Q: What does PBEsol+DMFT give for CaIrRuSi2 [I-4m2]?
A: The Sommerfeld parameter γ is 6.505 mJ/(mol K²).

Task: estimate the r2SCAN, harmonic, at constant volume result for Sc3GeSe2 [Immm].
Answer: constant-volume heat capacity at 298 K (r2SCAN, harmonic approximation) 140.4 J/(mol K)

Q: What does PET-OMat, harmonic, at constant volume, on a structure that the potential relaxed and DFT didn't give for BaIr2O5 [Imma]?
A: The harmonic heat capacity at 298 K by a learned potential is 159.2 J/(mol K).

Q: What does r²SCAN give for Ba2Hg3Pd7O14 [C2/m]?
A: The E_above_hull is 0.0 meV atom⁻¹, the atomization energy per atom is 3.83 eV atom⁻¹, the N(E_F) is 0.12 per eV per atom, the γ_bare is 7.3 mJ/(mol K²), the density is 8.40 g/cm3 and the formation energy per atom including spin-orbit coupling is -0.987 eV atom⁻¹.